We ran r2SCAN+rVV10 shifted to the HSE06 gap on C$_{10}$H$_{19}$NO in P2$_{1}$ and found that its refractive index n for 589 nm light polarised normal to (001) is 1.59, its refractive index n$_{b}$ at 589 nm is 1.60 and its refractive index at 589 nm for light polarized along a is 1.65.

We ran r²SCAN on ZrCuSiAs-type CaFeAsF and found that its electron density-of-states effective mass is 6.6 m₀, its effective density of states at the conduction band edge at room temperature is 4.2e+20 cm^-3, its energy separation to the next conduction band of the same spin is 0.00 eV, its m$_{h}$ is 0.72 m₀, its m$_{dh}$* is 1.7 m₀ and its N$_{V}$ (300 K) is 5.7e+19 cm^-3.

When PaHI$_{6}$ in C2/m is calculated with r2SCAN+rVV10, the occupied I 5p band center relative to the valence band maximum is -1.69 eV.

We ran r²SCAN on BaF$_{3}$ in P2$_{1}$/m and found that its energy above the hull (EAH) is 6 meV/atom, its atomisation energy per atom is 4.31 eV atom⁻¹ and its mass density is 5.23 g cm⁻³.

When a nitrogen substitutional on carbon in CaB$_{2}$C$_{2}$ in I4/mcm (in the growth environment that most promotes this defect) is calculated with r2SCAN with HSE06 band edges, the E$_{form}$ (E$_{F}$ at midgap) is -0.31 eV.

We ran r2SCAN+rVV10 and r2SCAN on BaBi$_{2}$F$_{12}$ in P1 (remark: signs depend on the cell's orientation) and found that its piezoelectric constant e$_{11}$ is -0.15 C m⁻², its piezoelectric constant e$_{12}$ is -0.07 C m⁻², its piezoelectric constant e$_{13}$ is 0.13 C m⁻², its piezoelectric constant e$_{14}$ is -0.12 C m⁻², its piezoelectric constant e$_{15}$ is -0.15 C m⁻² and its piezoelectric constant e$_{16}$ is -0.10 C m⁻².

We ran r²SCAN on RhPt$_{12}$In$_{3}$ in P4/mmm (remark: metallic, and in good metals electrons carry most of the heat) and found that its ratio of bulk modulus to shear modulus is 3.44, its longitudinal wave speed c$_{L}$ is 4.17 km/s, its shear sound velocity is 1.91 km/s, its average sound velocity is 2.15 km/s, its Debye temperature is 255 K and its amorphous limit of the lattice thermal conductivity is 0.70 W/(m·K).

When K$_{2}$U$_{3}$Te$_{4}$O$_{18}$ in P-1 is calculated with r²SCAN, the n(Te 5s) per atom summed over filled states is 1.4, the occupied Te 5s band center relative to the valence band maximum is -8.00 eV, the n(Te 5p) per atom summed over filled states is 1.9, the occupied Te 5p band center relative to the valence band maximum is -4.18 eV, the n(O 2p) per atom summed over filled states is 4.7 and the occupied O 2p band center relative to the valence band maximum is -2.44 eV.

We ran r2SCAN+rVV10 on C12H16FNO4 in P-1 and found that its electron effective mass along the a axis is 4.5 m₀.

When Sr$_{2}$AuIn in P2$_{1}$/m is calculated with r²SCAN, the DOS at E$_{F}$ with SOC is 0.74 per eV per atom.

When Ca1 F8 Li1 U1 in #82 is calculated with r2SCAN+U (remark: without LO-TO splitting), the ω$_{max}$(Γ) is 546 1/cm.

We ran r²SCAN on FeCo7 in P4/mmm and found that its magnetization M is 1.9 μB per atom.